- MnP-type PdGe: PBEsol+DMFT linear specific heat coefficient γ 1.078 mJ/(mol K²)
- monoclinic V2Mn4Ga3C3 (C2/c): r2SCAN formation energy relative to the convex hull 53 meV per atom, cohesive energy E_c 4.75 eV atom⁻¹, density of states at the Fermi energy 0.46 per eV per atom, bare linear specific-heat coefficient γ_b 13.2 mJ/(mol K²), density 6.74 g/cm³
- YSc2Pd4In (R-3m): r2SCAN formation energy relative to the convex hull 58 meV per atom, cohesive energy E_c 4.73 eV atom⁻¹, density of states at the Fermi energy 0.52 per eV per atom, bare linear specific-heat coefficient γ_b 9.84 mJ/(mol K²), density 8.04 g/cm³
- tetragonal BaPd4In2 (I4/mcm): r2SCAN formation energy relative to the convex hull 13 meV per atom, cohesive energy E_c 3.96 eV atom⁻¹, density of states at the Fermi energy 0.50 per eV per atom, bare linear specific-heat coefficient γ_b 8.26 mJ/(mol K²), density 8.98 g/cm³
- tetragonal Pd5Cu4Au (P4/mmm): r2SCAN formation energy relative to the convex hull 5 meV per atom, cohesive energy E_c 4.07 eV atom⁻¹, density of states at the Fermi energy 0.59 per eV per atom, bare linear specific-heat coefficient γ_b 13.8 mJ/(mol K²), density 11.8 g/cm³, formation energy per atom including spin-orbit coupling -0.117 eV atom⁻¹
- co-substituted Ni3Sn2 (Ag on 4/12 Ni sites, Pb on 2/8 Sn sites): r2SCAN (remark: it fails the test of stability) relative formation volume ΔV_f/V_elements -10.15 %, energy of formation ΔE_f -0.0675 eV/atom, energy above the convex hull of competing phases 0.1199 eV/atom
- Sc2Co3Ga4 (Fmmm): r2SCAN formation energy relative to the convex hull 78 meV per atom, cohesive energy E_c 4.12 eV atom⁻¹, density of states at the Fermi energy 0.40 per eV per atom, bare linear specific-heat coefficient γ_b 8.46 mJ/(mol K²), density 6.74 g/cm³
- cubic CaLaCuAu (F-43m): r2SCAN formation energy relative to the convex hull 60 meV per atom, cohesive energy E_c 3.81 eV atom⁻¹, density of states at the Fermi energy 0.70 per eV per atom, bare linear specific-heat coefficient γ_b 6.56 mJ/(mol K²), density 7.54 g/cm³, formation energy per atom including spin-orbit coupling -0.492 eV atom⁻¹